Compound & Symmetry & Functional & Plasma frequency [eV] & Rms Fermi velocity [×10⁵ m/s] & Resistivity times mean free path [×10⁻¹⁶ Ω m²] & Lowest plasma frequency [eV] & Highest plasma frequency [eV] & Resistivity times mean free path along best axis [×10⁻¹⁶ Ω m²] \\
\hline
Sr$_{2}$AuGa$_{2}$ & C2/m & r²SCAN & 2.87 & 4.02 & 26.8 & 1.69 & 3.85 & 16.0 \\
MgCuIn$_{2}$ & P4mm & r²SCAN & 8.66 & 12.0 & 8.49 & 8.19 & 8.88 & 8.25 \\
LaAl$_{12}$ & I4/mmm & r²SCAN & 6.38 & 8.04 & 10.6 & 6.29 & 6.56 & 10.1 \\
Sc$_{5}$As$_{2}$ & C2/c & r²SCAN & 1.50 & 1.48 & 35.3 & 1.32 & 1.75 & 26.7 \\
Hf$_{4}$AuIn & P4/mmm & r²SCAN & 3.08 & 3.76 & 22.5 & 3.08 & 3.09 & 22.2 \\
Ca3Pd2Cu7 & R-3m & r²SCAN & 4.81 & 5.98 & 13.4 & 4.74 & 4.85 & 13.4 \\
YSc$_{5}$Ag$_{4}$ & P4/mmm & r²SCAN & 3.45 & 3.51 & 15.8 & 1.47 & 4.09 & 11.5 \\
Mg$_{7}$In$_{4}$Sn & P$\bar{3}$m1 & r²SCAN & 6.85 & 10.5 & 12.3 & 5.06 & 7.59 & 10.4 \\
Zr2Ti5Co2Pd & P4/mbm & r²SCAN & 2.62 & 2.01 & 16.4 & 1.83 & 3.72 & 8.84 \\
HfIr$_{2}$Cu & P4/mmm & r²SCAN & 4.49 & 3.51 & 10.7 & 3.30 & 4.99 & 8.70 \\
Y$_{3}$Cu$_{4}$Sn$_{2}$Si$_{2}$ & Immm & r²SCAN & 2.99 & 5.50 & 32.9 & 2.29 & 3.96 & 20.3 \\
Ti2Zn2In & Cmmm & r²SCAN & 2.41 & 3.06 & 27.7 & 1.44 & 3.45 & 14.9 \\
Sc$_{2}$Ni$_{2}$Si & Immm & r²SCAN & 4.33 & 3.90 & 11.1 & 2.65 & 5.56 & 7.39 \\
Zr$_{3}$RhIrAuZn$_{3}$ & P$\bar{6}$ & r²SCAN & 2.89 & 3.38 & 22.5 & 2.48 & 3.57 & 15.9 \\
YRhIrGe2 & P4/nmm & r²SCAN & 4.18 & 4.83 & 14.5 & 2.87 & 4.70 & 12.0 \\
Sc5Zn2Sn & I4/mcm & r²SCAN & 1.76 & 2.31 & 39.8 & 1.46 & 2.24 & 24.6 \\